First-principles data

Y4Sb3As (space group Cmmm)
functional: r2SCAN+rVV10
elastic stiffness C11: 125 GPa
elastic stiffness C12: 20.4 GPa
elastic stiffness C13: 62.2 GPa
elastic stiffness C22: 168 GPa
elastic stiffness C23: 20.9 GPa
elastic stiffness C33: 123 GPa

RhPS (space group Pca21)
functional: r²SCAN
elastic stiffness C44: 90.7 GPa
elastic stiffness C55: 91.2 GPa
elastic stiffness C66: 92.3 GPa

Ti2Ge (space group P4/nmm)
functional: r²SCAN
elastic stiffness C11: 158 GPa
elastic stiffness C12: 130 GPa
elastic stiffness C13: 77.5 GPa
elastic stiffness C33: 296 GPa
elastic stiffness C44: 73.0 GPa
elastic stiffness C66: 117 GPa

Sc5TiAu4 (space group P4/mmm)
functional: r²SCAN
elastic stiffness C11: 137 GPa
elastic stiffness C12: 76.5 GPa
elastic stiffness C13: 93.5 GPa
elastic stiffness C33: 112 GPa
elastic stiffness C44: 53.3 GPa
elastic stiffness C66: 51.1 GPa

AlZrMn2 (space group Fm-3m)
functional: r²SCAN
elastic stiffness C11: 119 GPa
elastic stiffness C12: 69.3 GPa
elastic stiffness C44: 78.5 GPa

Cs2HgSe2 (space group Pbam)
functional: r2SCAN+rVV10
elastic stiffness C44: 11.9 GPa
elastic stiffness C55: 5.1 GPa
elastic stiffness C66: 5.9 GPa

kotoite-type Mg3B2O6
functional: r²SCAN
elastic stiffness C11: 325 GPa
elastic stiffness C12: 74.7 GPa
elastic stiffness C13: 71.7 GPa
elastic stiffness C22: 239 GPa
elastic stiffness C23: 53.5 GPa
elastic stiffness C33: 273 GPa

AlGa2PtLa (space group Imm2)
functional: r²SCAN
elastic stiffness C44: 50.3 GPa
elastic stiffness C55: 45.2 GPa
elastic stiffness C66: 46.3 GPa

Zn2Mg3Sr2 (space group C2/m)
functional: r²SCAN
elastic stiffness C44: 28.9 GPa
elastic stiffness C55: 10.2 GPa
elastic stiffness C66: 24.1 GPa
elastic stiffness C15: -0.1 GPa
elastic stiffness C25: 1.7 GPa
elastic stiffness C35: -1.7 GPa

ruarsite (RuAsS) (space group P2_1/c)
functional: r²SCAN
elastic stiffness C11: 325 GPa
elastic stiffness C12: 75.7 GPa
elastic stiffness C13: 81.5 GPa
elastic stiffness C22: 386 GPa
elastic stiffness C23: 66.3 GPa
elastic stiffness C33: 335 GPa

Ta2O5 (space group Cmcm)
functional: r²SCAN
elastic stiffness C11: 358 GPa
elastic stiffness C12: 111 GPa
elastic stiffness C13: 88.5 GPa
elastic stiffness C22: 143 GPa
elastic stiffness C23: 77.2 GPa
elastic stiffness C33: 153 GPa

PuMn2 (space group R-3m)
functional: r²SCAN
elastic stiffness C11: 138 GPa
elastic stiffness C12: 25.5 GPa
elastic stiffness C13: 23.8 GPa
elastic stiffness C33: 126 GPa
elastic stiffness C44: 42.9 GPa
elastic stiffness C14: 8.0 GPa

NiY2As (space group Amm2)
functional: r²SCAN
elastic stiffness C11: 151 GPa
elastic stiffness C12: 66.9 GPa
elastic stiffness C13: 61.7 GPa
elastic stiffness C22: 157 GPa
elastic stiffness C23: 51.1 GPa
elastic stiffness C33: 150 GPa

Na2Mg2(C2O4)3·2H2O (space group P2_1/c)
functional: r2SCAN+rVV10
elastic stiffness C46: 1.7 GPa

BiHgAs (space group R3m)
functional: r2SCAN+rVV10
elastic stiffness C11: 51.9 GPa
elastic stiffness C12: 24.7 GPa
elastic stiffness C13: 12.2 GPa
elastic stiffness C33: 18.9 GPa
elastic stiffness C44: 9.1 GPa
elastic stiffness C14: 3.4 GPa

SnAu4Cu4 (space group I4/m)
functional: r²SCAN
elastic stiffness C16: 2.4 GPa

C16H16CuN2O5 (space group P-1)
functional: r2SCAN+rVV10
elastic stiffness C44: 15.8 GPa
elastic stiffness C55: 7.2 GPa
elastic stiffness C66: 3.3 GPa
elastic stiffness C14: 1.1 GPa
elastic stiffness C15: -0.6 GPa
elastic stiffness C16: -0.1 GPa

GaNi4Sb12 (space group Im-3)
functional: r²SCAN
elastic stiffness C11: 144 GPa
elastic stiffness C12: 47.4 GPa
elastic stiffness C44: 26.1 GPa

La3Pd4Ge4 (space group Immm)
functional: r²SCAN
elastic stiffness C11: 117 GPa
elastic stiffness C12: 68.6 GPa
elastic stiffness C13: 82.4 GPa
elastic stiffness C22: 161 GPa
elastic stiffness C23: 91.8 GPa
elastic stiffness C33: 166 GPa

NbBiF10 (space group P-1)
functional: r2SCAN+rVV10
elastic stiffness C24: 0.7 GPa
elastic stiffness C25: -0.7 GPa
elastic stiffness C26: -1.1 GPa
elastic stiffness C34: 2.3 GPa
elastic stiffness C35: -0.8 GPa
elastic stiffness C36: 0.3 GPa

Y2S3 (space group C2/m)
functional: r2SCAN+rVV10
elastic stiffness C46: 8.7 GPa

V6O13 (space group Cm)
functional: r2SCAN+U
elastic stiffness C46: -0.5 GPa

InPtCa (space group Pnma)
functional: r²SCAN
elastic stiffness C44: 45.2 GPa
elastic stiffness C55: 26.1 GPa
elastic stiffness C66: 30.3 GPa

Cr(NH3)2HP2O7·3H2O (space group P-1)
functional: r2SCAN+U+rVV10
elastic stiffness C44: 17.3 GPa
elastic stiffness C55: 10.9 GPa
elastic stiffness C66: 17.6 GPa
elastic stiffness C14: 1.4 GPa
elastic stiffness C15: -1.0 GPa
elastic stiffness C16: 13.8 GPa

In3YLa2 (space group P4/mmm)
functional: r²SCAN
elastic stiffness C11: 65.9 GPa
elastic stiffness C12: 48.6 GPa
elastic stiffness C13: 46.7 GPa
elastic stiffness C33: 71.7 GPa
elastic stiffness C44: 41.9 GPa
elastic stiffness C66: 43.7 GPa

Sn2Co3Hf2 (space group R3m)
functional: r²SCAN
elastic stiffness C11: 254 GPa
elastic stiffness C12: 103 GPa
elastic stiffness C13: 88.5 GPa
elastic stiffness C33: 257 GPa
elastic stiffness C44: 82.1 GPa
elastic stiffness C14: -5.7 GPa

HfZn2F8 (space group C2/m)
functional: r²SCAN
elastic stiffness C44: 26.7 GPa
elastic stiffness C55: 17.4 GPa
elastic stiffness C66: 20.0 GPa
elastic stiffness C15: -27.4 GPa
elastic stiffness C25: -3.6 GPa
elastic stiffness C35: -5.7 GPa

Y3CeS6 (space group P2_1/m)
functional: r²SCAN
elastic stiffness C44: 35.7 GPa
elastic stiffness C55: 35.2 GPa
elastic stiffness C66: 21.2 GPa
elastic stiffness C15: -0.4 GPa
elastic stiffness C25: -0.8 GPa
elastic stiffness C35: -9.2 GPa

InCa3O (space group P6_3/mmc)
functional: r²SCAN
elastic stiffness C11: 87.1 GPa
elastic stiffness C12: 29.8 GPa
elastic stiffness C13: 11.2 GPa
elastic stiffness C33: 114 GPa
elastic stiffness C44: 10.0 GPa

C12H12CoN8 (space group P2_1/c)
functional: r2SCAN+rVV10
elastic stiffness C44: 10.0 GPa
elastic stiffness C55: 18.8 GPa
elastic stiffness C66: 9.7 GPa
elastic stiffness C15: 9.3 GPa
elastic stiffness C25: 1.9 GPa
elastic stiffness C35: 16.8 GPa

SnZnBaS4 (space group Fdd2)
functional: r2SCAN+rVV10
elastic stiffness C11: 73.2 GPa
elastic stiffness C12: 25.5 GPa
elastic stiffness C13: 22.3 GPa
elastic stiffness C22: 49.6 GPa
elastic stiffness C23: 27.5 GPa
elastic stiffness C33: 78.4 GPa

PtPd2Mg (space group P4/mmm)
functional: r²SCAN
elastic stiffness C11: 201 GPa
elastic stiffness C12: 131 GPa
elastic stiffness C13: 149 GPa
elastic stiffness C33: 203 GPa
elastic stiffness C44: 75.2 GPa
elastic stiffness C66: 62.6 GPa